Calculated properties

Calculations on Cs₃VO(CO₃)(O₂)₂ in Cm with r²SCAN yield a cv at 298 K of 0.405 kJ/(kg K).
With PET-MAD-S 1.6 (machine-learned potential), we obtain for InGa4P2Bi3 in R3m a V/N of 28.3 Å3/atom.
With r²SCAN, we obtain for a Tm₄RhAg(331) slab in F4̄3m a surface energy per unit area of 1.23 J m⁻².
With r²SCAN, we obtain for a full-Heusler Co₂FeGe(111) slab (Ge termination above Co) an electron work function of 5.01 eV.
With r²SCAN, we obtain for interstitial N in Sr₄Zr₄O₁₁ in Pm a N binding energy (one added atom) of 3.98 eV, a relaxation volume Ω_rel of an interstitial nitrogen atom of 2.5 Å³ and a change in the cell's net magnetic moment due to a single nitrogen interstitial of 1 Bohr magnetons.
With r²SCAN, we obtain for Sr2CuRhO5 in Cmc21 an rms vibrational amplitude of strontium along a single axis at T = 0 K of 0.039 angstrom, an rms vibrational amplitude of copper along a single axis at T = 0 K of 0.048 angstrom, an rms vibrational amplitude of rhodium along a single axis at T = 0 K of 0.032 angstrom and an rms vibrational amplitude of oxygen along a single axis at T = 0 K of 0.057 angstrom.
With r²SCAN, we obtain for YSc₂Pd₃ in P4/mmm a K0 of 112 GPa.
Calculations on BaPb₂(BO₃)₂ in P3̄ with r2SCAN+rVV10 shifted to the HSE06 gap yield a n∞ of 1.84, an optical permittivity ε_opt of 3.39, a n at 589 nm of 1.89, an optical birefringence (λ → ∞) of 0.056, an optical anisotropy Δn (589 nm) of 0.064 and a constringence of 25.
Calculations on NaLiHg₂F₆ in R3̄ with r²SCAN yield a Li quadrupolar coupling constant CQ (absolute value) of 0.053 MHz, a highest-frequency Li NQR line of 0.026 MHz, a main component Vzz of the EFG tensor at F of 8.13 ×10²¹ V/m² and an EFG asymmetry parameter η at the F site of 0.44.
Calculations on La₂Pt₄Al₃Ge in P4̄m2 with r²SCAN yield a La 5d partial density of states at the Fermi level per eV per La atom of 0.75, a La 4f partial density of states at the Fermi level per eV per La atom of 0.080, a Pt 5d partial density of states at the Fermi level per eV per Pt atom of 0.27, an Al 3p partial density of states at the Fermi level per eV per Al atom of 0.52, a Ge 4s partial density of states at the Fermi level per eV per Ge atom of 0.020 and a Ge 4p partial density of states at the Fermi level per eV per Ge atom of 0.25.
With r2SCAN+U+rVV10, we obtain for CdCl2-type CoCl₂ (300 K) a cutoff frequency for 50% of the phonon heat transport in 100 nm grains of 75 cm⁻¹ and a cutoff frequency for 90% of the phonon heat transport in 100 nm grains of 150 cm⁻¹.
With HSE, we obtain for Rb4CaCd3Br12 in Im-3m a computed band gap with SOC of 2.93 eV.
Calculations on Rb₃K₂AuSb₂ in R3̄m with r2SCAN+rVV10 shifted to the HSE06 gap yield a n∞ of 2.57, an optical permittivity ε_opt of 6.59, a n at 589 nm of 3.44, an optical birefringence (λ → ∞) of 0.611, an optical anisotropy Δn (589 nm) of 1.498 and a threshold energy for direct absorption of 1 per micrometer of 2.06 eV.
With r²SCAN, we obtain for Sc₅Ru₄Rh in P4/mmm a main component Vzz of the EFG tensor at Rh of -1.68 ×10²¹ V/m² and an EFG asymmetry parameter η at the Rh site of 0.00.
Calculations on Pd13Te3 in Fd-3m with r²SCAN yield a crystal density of 11.22 g cm⁻³, an E_hull (compound itself excluded from the hull) of 9 meV/atom, an atomisation energy per atom of 3.97 eV/atom and a density of states at the Fermi level of 0.54 per eV per atom.
Calculations on electron transport in BeZnGe₂As₄ in I4̄2m with HSE06 + spin-orbit coupling yield a S (900 K, doping 1e+18 cm⁻³) of -181 uV/K, a S (900 K, doping 1e+19 cm⁻³) of -243 uV/K and a S (900 K, doping 1e+20 cm⁻³) of -116 uV/K.